With r²SCAN+rVV10, we obtain for a (0 1 0)-oriented honeycomb lithium iridate surface (film 8.4 angstroms in thickness) a surface energy of 2.85 J/m².
Calculations on a (0 1 0)-oriented monoclinic KHO surface (P21/c, No. 14) (film 3.9 angstroms in thickness) with PBEsol yield a surface energy of 0.23 J/m².